We ran r²SCAN on the dilute limit of Ca doping in EuZrSe3 in Pnma (remark: it replaces Eu; with a chemical potential of -3.8 eV for the replaced atom) and found that its solution energy E_sol (elemental solute reference) is -3.41 eV.
When a dilute B_O center in rutile iridium(IV) oxide is calculated with r²SCAN (remark: with a chemical potential of -1.42 eV for the replaced atom), the solution energy E_sol (elemental solute reference) is 2.01 eV.
When the dilute limit of Ni doping in Ti4BN2 in Cmcm is calculated with r²SCAN (remark: it replaces B; with a chemical potential of -1.49 eV for the replaced atom), the solution energy E_sol (elemental solute reference) is -0.15 eV.
When the dilute limit of Mo doping in C54 titanium disilicide is calculated with r²SCAN (remark: it replaces Ti; with a chemical potential of -1.59 eV for the replaced atom), the solution energy E_sol (elemental solute reference) is -1.45 eV.
We ran r²SCAN on the dilute limit of As doping in Co2FeSi in Fm-3m (remark: it replaces Si; with a chemical potential of -1.23 eV for the replaced atom) and found that its solution energy E_sol (elemental solute reference) is 0.36 eV.
When the dilute limit of Ca doping in orthorhombic palladium diselenide is calculated with r2SCAN+rVV10 (remark: it replaces Pd; with a chemical potential of -0.94 eV for the replaced atom), the solution energy E_sol (elemental solute reference) is -3.19 eV.
We ran r²SCAN on the dilute limit of Si doping in L10 MnGa in P4/mmm (remark: it replaces Ga; with a chemical potential of -0.36 eV for the replaced atom) and found that its solution energy E_sol (elemental solute reference) is -0.30 eV.
When the dilute limit of Mn doping in luberoite (Pt5Se4) is calculated with r²SCAN (remark: it replaces Pt; with a chemical potential of -0.21 eV for the replaced atom), the solution energy E_sol (elemental solute reference) is -0.66 eV.
When the dilute limit of Cu doping in omega-phase zirconium is calculated with r²SCAN (remark: it replaces Zr), the solution energy E_sol (elemental solute reference) is 0.55 eV, the solution energy referenced to the solute chemical potential at saturation is 0.94 eV and the volume change is -9.6 Å³ per solute atom.
We ran r²SCAN on the dilute limit of Sb doping in MnP-type palladium monosilicide in Pnma (remark: it replaces Si; with a chemical potential of 0.0 eV for the replaced atom) and found that its solution energy E_sol (elemental solute reference) is 1.06 eV.
When the dilute limit of Ga doping in khatyrkite (copper dialuminide) is calculated with r²SCAN (remark: it replaces Al; with a chemical potential of 0.0 eV for the replaced atom), the solution energy E_sol (elemental solute reference) is 0.24 eV.
When the dilute limit of Ta doping in Fe6Ge5 in C2/m is calculated with r²SCAN (remark: it replaces Fe; with a chemical potential of -0.1 eV for the replaced atom), the solution energy E_sol (elemental solute reference) is -0.40 eV.
When a dilute Ta solute on Mo's site in MoN in P63/mmc is calculated with r²SCAN (remark: with a chemical potential of 0.0 eV for the replaced atom), the solution energy E_sol (elemental solute reference) is -1.95 eV.